Computed values

* rock salt EuS: HSE06 highest vibrational frequency at Γ including longitudinal-transverse optical splitting 257 cm-1, Γ-point LO phonon wavenumber 257 cm-1 [lab value: zone-centre LO phonon = 266.5 cm⁻¹ (cubic, IR measurement)]
* Ga3Al4As7 [R3m]: HSE06 computed lowest direct bandgap 1.880 eV